Task: estimate the r2SCAN+rVV10 result for wurtzite magnesium telluride (#186).
Answer: weighted surface energy of the Wulff shape 0.49 J/m2, flatness of the equilibrium crystal habit 1 and formation energy of a 5 nm nanoparticle -0.898 eV/atom

Q: What does r²SCAN give for Sr₂NiCu₃Sn₄ (#115)?
A: The absolute value of the nuclear quadrupole coupling constant of nickel is 0.649 MHz and the highest Ni NQR frequency is 0.325 MHz.

Task: estimate the HISS+SOC result for LaYCN₂O₂ (#156) (external pressure of 20 GPa).
Answer: calculated electronic band gap 5.74 eV

Q: What does r²SCAN give for Ni₂RuS₄ (#74)?
A: The MFA critical temperature Tc is 274 K and the paramagnetic Curie temperature θp is 184 K.

Task: estimate the r²SCAN result for LaAgSn₂ (#63).
Answer: small-sphere absorption in water over the 400–700 nm range 16 μm²/μm³ and small-sphere absorption in water over the 700–1350 nm range 4.9 μm²/μm³

Q: What does r²SCAN give for Sr2Cu(PO4)2 (C2/m)?
A: The Sr RMS displacement per axis at 0 K is 0.041 angstrom, the Cu RMS displacement per axis at 0 K is 0.041 angstrom, the P RMS displacement per axis at 0 K is 0.041 angstrom and the O RMS displacement per axis at 0 K is 0.060 angstrom.

Task: estimate the r²SCAN result for NbCuZnIn (#47).
Answer: elastic stiffness C44 94.8 GPa, elastic stiffness C55 75.9 GPa and elastic stiffness C66 89.7 GPa

Task: estimate the r2SCAN+rVV10 result for alpha-germanium telluride.
Answer: E_form -0.04 eV/atom
As measured, it has a formation enthalpy of -33.4 kJ/mol, or -0.173 eV/atom (298 K).

Q: What does r²SCAN give for CeNiB₄ (#139)?
A: The first-neighbor distance r(B–B) is 1.70 angstrom, the nearest-neighbour Ni–B distance is 2.10 angstrom and the nearest-neighbour Ce–B distance is 2.81 angstrom.

Q: What does r²SCAN give for Hf₂Fe₂CoRhAl₂ (#115)?
A: The absolute value of the nuclear quadrupole coupling constant of cobalt is 5.85 MHz, the highest Co NQR frequency is 1.25 MHz, the rhodium electric field gradient (Vzz) is 1.12 ×10²¹ V/m², the Rh quadrupolar asymmetry parameter ηQ is 0.00, the aluminum electric field gradient (Vzz) is 0.183 ×10²¹ V/m² and the Al quadrupolar asymmetry parameter ηQ is 0.98.

Task: estimate the r²SCAN result for MoRu3Al2 (P4/mmm) (remark: metallic, and in good metals electrons carry most of the heat).
Answer: B/G 2.18, longitudinal wave speed cL 6.53 km/s, sound velocity vT (shear mode) 3.48 km/s, average sound velocity 3.89 km/s, TD 483 K and lower limit of lattice thermal conductivity 1.3 W m⁻¹ K⁻¹

Q: What does PBEsol give for Sc₂InN₃ (#164) ((0001) biaxial strain, ε = -1.2%)?
A: The energy difference ΔE with respect to the unstrained lattice is 5.146 meV/atom and the direction-averaged in-plane stress σip (positive for tension) is -5.793 GPa.

Task: estimate the r²SCAN result for Ba2FeNi2N2 (Cmce).
Answer: density 5.67 g cm⁻³

Task: estimate the r2SCAN+rVV10 shifted to the HSE06 gap result for Rb₃Tl₃HgCl₈ (#166).
Answer: refractive index perpendicular to the c axis at 589 nm 1.80 and refractive index along the c axis at 589 nm 1.83

Task: estimate the r2SCAN and r2SCAN+rVV10 result for AlAsS4 (I222).
Answer: refractive index for polarisation parallel to the a-axis 2.272, n (E ∥ b) 1.915 and refractive index for polarisation parallel to the c-axis 2.005

Task: estimate the r2SCAN+rVV10 and r2SCAN result for C18H6Ca3O12 (R-3).
Answer: frequency of the most intense IR-active phonon 1371 cm⁻¹, IIR of the strongest band 5856 km/mol, infrared intensity sum 19380 km/mol and highest longitudinal-optic (LO) polar mode frequency 3173 cm⁻¹

Task: estimate the r2SCAN+rVV10 result for the Pnma Sb₂S₃(100)/P4/nmm LaCuOS(102) interface.
Answer: W_sep 0.595 J/m2, shortest distance across the interface 2.53 angstrom and interface dipole barrier 0.157 eV

Task: estimate the HSE06 result for a W_Si center in amorphous Si₄₂.₈₆N₅₇.₁₄ (remark: this method missed its lab check in oxides; a learned potential made the glass).
Answer: standard deviation over sites of the vertical charge transition level above the VBM, charge +2 to +1 0.52 eV, standard deviation over sites of the vertical charge transition level above the VBM, charge +1 to 0 0.44 eV, standard deviation over sites of the vertical charge transition level above the VBM, charge 0 to +1 0.57 eV, standard deviation over sites of the vertical charge transition level above the VBM, charge 0 to -1 0.44 eV and standard deviation over sites of the vertical charge transition level above the VBM, charge -1 to 0 0.33 eV

Q: What does r²SCAN give for TiCu5In2 (P4/mmm)?
A: The 3d-projected electron count per Ti site in the occupied bands is 3.0, the EF-referenced center of mass of the occupied Ti 3d partial DOS is -1.75 eV, the 3d-projected electron count per Cu site in the occupied bands is 9.7, the EF-referenced center of mass of the occupied Cu 3d partial DOS is -3.32 eV, the 5s-projected electron count per In site in the occupied bands is 1.3 and the EF-referenced center of mass of the occupied In 5s partial DOS is -6.68 eV.

Task: estimate the HSE06 result for an Al_Mg center in MgCd₂Se₂S (#36).
Answer: charge-state transition level (+/0) referenced to the VBM 2.43 eV and charge-state transition level (+/0) under the CBM 0.04 eV

Q: What does r2SCAN+rVV10 give for Y₂HgS₄ (#227)?
A: The yttrium electric field gradient (Vzz) is -0.111 ×10²¹ V/m², the Y quadrupolar asymmetry parameter ηQ is 0.00, the mercury electric field gradient (Vzz) is 0.00 ×10²¹ V/m², the sulfur electric field gradient (Vzz) is 8.34 ×10²¹ V/m², the S quadrupolar asymmetry parameter ηQ is 0.00 and the absolute value of the nuclear quadrupole coupling constant of sulfur is 14.0 MHz.

Task: estimate the r2SCAN+rVV10 result for Tl2NdBiS4 (P2/m).
Answer: E_form -1.09 eV/atom

Task: estimate the r²SCAN result for ZnGe(PO4)2 (C2/m) (at 300 K).
Answer: percentage ratio of third-order to harmonic forces under classical thermal sampling 12 and percentage of lattice thermal conductivity from wave-like tunnelling 10

Q: What does r2SCAN+rVV10 shifted to the HSE06 gap give for C₂₆H₃₂N₂ (#2)?
A: The calculated absorption onset energy minus bandgap is 0.15 eV, the direct absorption onset at α = 10 μm⁻¹ is 2.72 eV, the 589 nm absorption coefficient due to k-conserving transitions is 0.00 per μm and the ideal solar cell efficiency for a 0.5 μm thick absorber with direct absorption only is 6.8 %.